DFT results

We ran DFT-r2SCAN on Au2CuGa in Amm2, orthorhombic and found that its volume-normalized absorption cross section of a small nanosphere in water (400–700 nm) is 17 μm²/μm³ and its volume-normalized absorption cross section of a small nanosphere in water (700–1350 nm) is 3.3 μm²/μm³.
When CeFe2P2 in I4/mmm, tetragonal is calculated with DFT-r2SCAN, the volume-normalized absorption cross section of a small nanosphere in water (400–700 nm) is 18 μm²/μm³ and the volume-normalized absorption cross section of a small nanosphere in water (700–1350 nm) is 4.8 μm²/μm³.
When VW2B4 in Immm, orthorhombic is calculated with DFT-r2SCAN, the volume-normalized absorption cross section of a small nanosphere in water (400–700 nm) is 17 μm²/μm³ and the volume-normalized absorption cross section of a small nanosphere in water (700–1350 nm) is 3.4 μm²/μm³.
When Y3MgCu3 in Cmcm is calculated with DFT-r2SCAN, the volume-normalized absorption cross section of a small nanosphere in water (400–700 nm) is 32 μm²/μm³ and the volume-normalized absorption cross section of a small nanosphere in water (700–1350 nm) is 4.3 μm²/μm³.
We ran DFT-r2SCAN on Ba3Sn2Ge2 in Immm, orthorhombic and found that its volume-normalized absorption cross section of a small nanosphere in water (400–700 nm) is 13 μm²/μm³ and its volume-normalized absorption cross section of a small nanosphere in water (700–1350 nm) is 9.7 μm²/μm³.
We ran DFT-r2SCAN on Ag2InGa2 in P63/mmc, hexagonal and found that its volume-normalized absorption cross section of a small nanosphere in water (400–700 nm) is 7.6 μm²/μm³ and its volume-normalized absorption cross section of a small nanosphere in water (700–1350 nm) is 2.8 μm²/μm³.
We ran DFT-r2SCAN on Ca3Ni2As4 in C2/m, monoclinic and found that its volume-normalized absorption cross section of a small nanosphere in water (400–700 nm) is 15 μm²/μm³ and its volume-normalized absorption cross section of a small nanosphere in water (700–1350 nm) is 4.6 μm²/μm³.
We ran DFT-r2SCAN on YScZn4 in F-43m, cubic and found that its volume-normalized absorption cross section of a small nanosphere in water (400–700 nm) is 23 μm²/μm³ and its volume-normalized absorption cross section of a small nanosphere in water (700–1350 nm) is 4.6 μm²/μm³.
When La2Au6Ga3 in R-3c, rhombohedral is calculated with DFT-r2SCAN, the volume-normalized absorption cross section of a small nanosphere in water (400–700 nm) is 17 μm²/μm³ and the volume-normalized absorption cross section of a small nanosphere in water (700–1350 nm) is 5.0 μm²/μm³.
When Cu3Au-type Zr3In is calculated with DFT-r2SCAN, the volume-normalized absorption cross section of a small nanosphere in water (400–700 nm) is 15 μm²/μm³ and the volume-normalized absorption cross section of a small nanosphere in water (700–1350 nm) is 4.5 μm²/μm³.
We ran r²SCAN+rVV10 on Y5BiTe5 in C2/m and found that its volume-normalized absorption cross section of a small nanosphere in water (400–700 nm) is 7.9 μm²/μm³ and its volume-normalized absorption cross section of a small nanosphere in water (700–1350 nm) is 15 μm²/μm³.
When PdAuAl in P-62m, hexagonal is calculated with DFT-r2SCAN, the volume-normalized absorption cross section of a small nanosphere in water (400–700 nm) is 15 μm²/μm³ and the volume-normalized absorption cross section of a small nanosphere in water (700–1350 nm) is 5.0 μm²/μm³.